B1 ScS, -2.25% uniaxial strain along [001], other dimensions held | DFT (r2SCAN) | lowest optical phonon frequency at Γ (imaginary shown as negative): 313.1 cm-1
rock-salt SnSb [Fm-3m] | r2SCAN+rVV10 | E_f: -0.01 eV/atom
C8H6N2O2Te4 [P-1], +2% biaxial strain in the (010) plane | rVV10 | mean atomic volume: 15.0 Å³/atom
ordered InSe0.5S0.5 [P212121] | hybrid DFT (HSE06) | calculated smallest direct band-gap energy Eg,dir: 2.20 eV
TlCu3In6SiTe13 [P1] | r2SCAN+rVV10 | mean atomic volume: 32.8 Å³/atom
ordered BaTe0.2Se0.8 [Immm] | r2SCAN+rVV10 | √⟨u²⟩ per Cartesian component for Ba at 298 K: 0.106 Å | √⟨u²⟩ per Cartesian component for Te at 298 K: 0.105 Å | √⟨u²⟩ per Cartesian component for Se at 298 K: 0.109 Å
BiSe2 [C2/m], S on Se's site, site 4i at 0.35 0 0.39, in the growth that favours it most | r2SCAN+rVV10 with HSE06 band edges | formation energy E_f of the defect with charge 0 for a Fermi level at the top of the valence band: 0.02 eV
C4H8Br4O2Sn [Pbcn] | hybrid DFT (HSE06) | calculated bandgap energy: 3.23 eV
YRu4Si2 [P42/mnm], 99Ru Mössbauer parameters | DFT (r2SCAN) | ruthenium isomer shift referenced to metallic ruthenium: -0.14 mm/s | Ru Mössbauer quadrupole coupling constant e²qQ: 0.24 mm/s | electric field gradient (EFG) Vzz at ruthenium nuclei: 3.14 ×10²¹ V/m² | ruthenium electric field gradient (EFG) asymmetry parameter: 0.48
Ag2HgGeTe4 [I-42m] | HSE12 | electron effective mass: 0.06 m_e
Hf2ZrC2N [P3m1], Nb substituting for Hf (next to 3 C and 3 N), 1 in 8 | DFT (r2SCAN) | average DOS within approximately ±0.4 eV of the Fermi level: 0.198 states/eV per atom
alpha-GeSe [Pnma] | PET-OMATPES (a learned potential that was trained on r2SCAN), at its own relaxed structure and not DFT's | E_f: -0.20 eV/atom [expt.: formation enthalpy -50.3 kJ/mol (298.15 K, fluorine combustion calorimetry)]